Simulation summary

amorphous HfSiZrOx (Hf:Si:Zr = 67:26:7) | r2SCAN+rVV10 (remark: a learned potential made the glass) | vibrational entropy S_vib at 300 K 2.25 k_B per atom | zero-point energy (ZPE) 77.1 meV/atom
RaAgAmSe3 (space group Cmcm, #63) | r2SCAN+rVV10 | E_hull 0.0 meV/atom | cohesive energy per atom 4.21 eV atom⁻¹ | density of states at the Fermi level 0.53 per eV per atom | Sommerfeld constant without mass enhancement 7.50 mJ/(mol K²) | theoretical density 7.97 g/cm³ | formation energy per atom including spin-orbit coupling -1.634 eV atom⁻¹
TaWCr2 (space group Fm-3m, #225) | GGA-PBEsol | frequency of the lowest Γ-point optical mode (negative values denote imaginary frequencies) 177.5 cm⁻¹ | linear CTE α_avg (300 K) 5.424 ×10⁻⁶ K⁻¹ | thermodynamic Grüneisen parameter γth at 300 K 1.591 | Cp(300 K) 93.44 J/(mol K) | 298.15 K entropy 111.96 J/(mol K)
Ta6NbMo (space group Cmmm, #65) | r²SCAN | E_hull 32 meV/atom | cohesive energy per atom 7.51 eV atom⁻¹ | density of states at the Fermi level 1.16 per eV per atom | Sommerfeld constant without mass enhancement 21.92 mJ/(mol K²) | theoretical density 14.94 g/cm³ | formation energy per atom including spin-orbit coupling -0.036 eV atom⁻¹
BaAu11Ga (space group C2/m, #12) | r²SCAN | E_hull 19 meV/atom | cohesive energy per atom 3.53 eV atom⁻¹ | density of states at the Fermi level 0.26 per eV per atom | Sommerfeld constant without mass enhancement 8.1 mJ/(mol K²) | theoretical density 15.45 g/cm³ | formation energy per atom including spin-orbit coupling -0.251 eV atom⁻¹
Sr2CaGa4 (space group Immm, #71) | r²SCAN | E_hull 34 meV/atom | cohesive energy per atom 2.95 eV atom⁻¹ | density of states at the Fermi level 0.55 per eV per atom | Sommerfeld constant without mass enhancement 9.10 mJ/(mol K²) | theoretical density 4.24 g/cm³
YPtCu (space group P-6m2, #187) | r²SCAN | E_hull 98 meV/atom | cohesive energy per atom 5.37 eV atom⁻¹ | density of states at the Fermi level 0.57 per eV per atom | Sommerfeld constant without mass enhancement 4.05 mJ/(mol K²) | theoretical density 10 g/cm³ | formation energy per atom including spin-orbit coupling -0.783 eV atom⁻¹
Cr2Pd9Ag (space group P4/mmm, #123) | r²SCAN | E_hull 5 meV/atom | cohesive energy per atom 4.01 eV atom⁻¹ | density of states at the Fermi level 1.35 per eV per atom | Sommerfeld constant without mass enhancement 38.0 mJ/(mol K²) | theoretical density 10.81 g/cm³
InSbS (space group C2/m, #12) | r2SCAN+rVV10 | Cv(50 K) 29.1 J/(mol K) | Cv(100 K) 50.1 J/(mol K) | Cv(200 K) 66.3 J/(mol K) | Cv(298 K) 70.8 J/(mol K) | Cv(600 K) 73.8 J/(mol K) | Cv(1000 K) 74.4 J/(mol K)
Ba2Cu2RhO6 (space group R-3m, #166) | r²SCAN | E_hull 98 meV/atom | cohesive energy per atom 4.70 eV atom⁻¹ | density of states at the Fermi level 0.40 per eV per atom | Sommerfeld constant without mass enhancement 10.3 mJ/(mol K²) | theoretical density 6.41 g/cm³
FeAl5 (space group Pmma, #51) | r²SCAN | E_hull 84 meV/atom | cohesive energy per atom 3.84 eV atom⁻¹ | density of states at the Fermi level 0.31 per eV per atom | Sommerfeld constant without mass enhancement 4.44 mJ/(mol K²) | theoretical density 3.51 g/cm³
Ti5Ge4 (space group Pnma, #62) | r²SCAN | Cv(50 K) 36.0 J/(mol K) | Cv(100 K) 113.4 J/(mol K) | Cv(200 K) 183.6 J/(mol K) | Cv(298 K) 204.3 J/(mol K) | Cv(600 K) 219.6 J/(mol K) | Cv(1000 K) 222.3 J/(mol K)
YPdIn2 (space group Cmcm, #63) | r²SCAN | E_hull 8 meV/atom | cohesive energy per atom 4.02 eV atom⁻¹ | density of states at the Fermi level 0.40 per eV per atom | Sommerfeld constant without mass enhancement 3.72 mJ/(mol K²) | theoretical density 8.02 g/cm³
Pt2RhAl (space group Cmmm, #65) | r²SCAN | E_hull 74 meV/atom | cohesive energy per atom 5.71 eV atom⁻¹ | density of states at the Fermi level 0.65 per eV per atom | Sommerfeld constant without mass enhancement 6.16 mJ/(mol K²) | theoretical density 15.01 g/cm³ | formation energy per atom including spin-orbit coupling -0.596 eV atom⁻¹
scandium(III) telluride (Sc2Te3) (space group P2_1/m, #11) | r2SCAN+rVV10 | phonon entropy at 50 K 28.0 J/(mol K) | phonon entropy at 100 K 77.0 J/(mol K) | phonon entropy at 200 K 149.0 J/(mol K) | phonon entropy at 298 K 195.5 J/(mol K) | phonon entropy at 600 K 280.5 J/(mol K) | phonon entropy at 1000 K 344.0 J/(mol K)
Au3O4 (space group P2_1/c, #14) | r²SCAN | phonon entropy at 50 K 22.4 J/(mol K) | phonon entropy at 100 K 59.5 J/(mol K) | phonon entropy at 200 K 123.9 J/(mol K) | phonon entropy at 298 K 175.0 J/(mol K) | phonon entropy at 600 K 283.5 J/(mol K) | phonon entropy at 1000 K 369.6 J/(mol K)
VHf4S4Se6 (space group P3m1) | PBEsol+DMFT | coefficient of the T-linear term in the electronic heat capacity 69.06 mJ/(mol K²)
ordered Ba0.5Sr0.5MgF4 (space group I-4, #82) | r²SCAN | phonon entropy at 50 K 17.4 J/(mol K) | phonon entropy at 100 K 52.8 J/(mol K) | phonon entropy at 200 K 117.6 J/(mol K) | phonon entropy at 298 K 166.2 J/(mol K) | phonon entropy at 600 K 262.2 J/(mol K) | phonon entropy at 1000 K 336.6 J/(mol K)
Ca2Zn5Ge3 (space group Ibam) | r²SCAN | E_hull 9 meV/atom | cohesive energy per atom 2.71 eV atom⁻¹ | density of states at the Fermi level 0.16 per eV per atom | Sommerfeld constant without mass enhancement 3.7 mJ/(mol K²) | theoretical density 5.57 g/cm³
Sr5Ge3F (space group I4/mcm, #140) | r²SCAN | E_hull 2 meV/atom | cohesive energy per atom 3.66 eV atom⁻¹ | density of states at the Fermi level 0.44 per eV per atom | Sommerfeld constant without mass enhancement 9.36 mJ/(mol K²) | theoretical density 4.32 g/cm³
SrPt2In5 (space group Immm, #71) | r²SCAN | E_hull 24 meV/atom | cohesive energy per atom 3.78 eV atom⁻¹ | density of states at the Fermi level 0.27 per eV per atom | Sommerfeld constant without mass enhancement 5.12 mJ/(mol K²) | theoretical density 9.25 g/cm³ | formation energy per atom including spin-orbit coupling -0.620 eV atom⁻¹
Y3Cu4Zn2 (space group C2/m, #12) | r²SCAN | E_hull 22 meV/atom | cohesive energy per atom 3.72 eV atom⁻¹ | density of states at the Fermi level 0.75 per eV per atom | Sommerfeld constant without mass enhancement 15.93 mJ/(mol K²) | theoretical density 6.39 g/cm³
Hf2NbTe2 (space group I4/mmm, #139) | r2SCAN+rVV10 | E_hull 0.0 meV/atom | cohesive energy per atom 5.72 eV atom⁻¹ | density of states at the Fermi level 0.43 per eV per atom | Sommerfeld constant without mass enhancement 5.00 mJ/(mol K²) | theoretical density 9.75 g/cm³ | formation energy per atom including spin-orbit coupling -0.686 eV atom⁻¹
La2Rh3Sn5 (space group Cmc2_1, #36) | r²SCAN | E_hull 13 meV/atom | cohesive energy per atom 4.82 eV atom⁻¹ | density of states at the Fermi level 0.52 per eV per atom | Sommerfeld constant without mass enhancement 12.3 mJ/(mol K²) | theoretical density 8.79 g/cm³ | formation energy per atom including spin-orbit coupling -0.773 eV atom⁻¹